First-principles data

1. barium strontium copper fluoride (Ba2SrCu3F14) (space group C2/c): r²SCAN elastic constant (C44) 27.6 GPa, elastic constant (C55) 24.1 GPa, elastic constant (C66) 31.9 GPa, elastic constant (C15) 2.7 GPa, elastic constant (C25) -2.0 GPa, elastic constant (C35) 2.2 GPa
2. niobium nitride (Nb3N) (space group Pnma): r²SCAN elastic constant (C11) 368 GPa, elastic constant (C12) 109 GPa, elastic constant (C13) 126 GPa, elastic constant (C22) 427 GPa, elastic constant (C23) 108 GPa, elastic constant (C33) 385 GPa
3. iron gallium tin oxide (FeGa2SnO6) (space group P1): r2SCAN+U elastic constant (C45) -5.3 GPa, elastic constant (C46) -6.0 GPa, elastic constant (C56) 11.9 GPa
4. AsGeMnO (space group P4/nmm): r2SCAN+rVV10 (remark: elastically unstable) elastic constant (C11) 57.2 GPa, elastic constant (C12) 83.4 GPa, elastic constant (C13) 12.3 GPa, elastic constant (C33) 44.6 GPa, elastic constant (C44) 13.4 GPa, elastic constant (C66) 75.5 GPa